Within r2SCAN+rVV10, Cu3RbS2 (C2/m, no. 12) is found to have a theoretical density of 5.18 g/cm³, an energy above the convex hull of competing phases of 18 meV atom⁻¹ and a crystal binding energy relative to isolated atoms of 3.80 eV atom⁻¹.

Within r2SCAN, strontium digermanide (Imma, no. 74) is found to have a theoretical density of 5.03 g/cm³, a crystal binding energy relative to isolated atoms of 3.70 eV atom⁻¹ and a density of states at the Fermi energy of 0.335 per eV per atom.

Be3CuTa2 (R-3m, no. 166) was studied in r2SCAN, where its theoretical density equals 10.50 g/cm³, its energy above the convex hull of competing phases equals 63 meV atom⁻¹, its crystal binding energy relative to isolated atoms equals 5.36 eV atom⁻¹ and its density of states at the Fermi energy equals 0.74 per eV per atom.

Ba2CaF6 (Immm, no. 71) was studied in r2SCAN, where its theoretical density equals 4.51 g/cm³, its energy above the convex hull of competing phases equals 43 meV atom⁻¹ and its crystal binding energy relative to isolated atoms equals 5.43 eV atom⁻¹.

Within r2SCAN, NaSrP (P-62m) is found to have a theoretical density of 3.09 g/cm³, an energy above the convex hull of competing phases of -81 meV atom⁻¹ and a crystal binding energy relative to isolated atoms of 3.07 eV atom⁻¹.

Na3C (P-3) was studied in r2SCAN+rVV10, where its theoretical density equals 1.13 g/cm³, its energy above the convex hull of competing phases equals 9 meV atom⁻¹, its crystal binding energy relative to isolated atoms equals 2.77 eV atom⁻¹ and its density of states at the Fermi energy equals 0.40 per eV per atom.

Within PBE, CoNiSc2 (Fm-3m, no. 225) is found to have a theoretical density of 5.55 g/cm³, an energy above the convex hull of competing phases of 8 meV atom⁻¹, a crystal binding energy relative to isolated atoms of 4.93 eV atom⁻¹ and a density of states at the Fermi energy of 0.72 per eV per atom.

Within r2SCAN+rVV10, Ag2Se3Zr (C2/m, no. 12) is found to have a theoretical density of 6.80 g/cm³, an energy above the convex hull of competing phases of 81 meV atom⁻¹ and a crystal binding energy relative to isolated atoms of 4.17 eV atom⁻¹.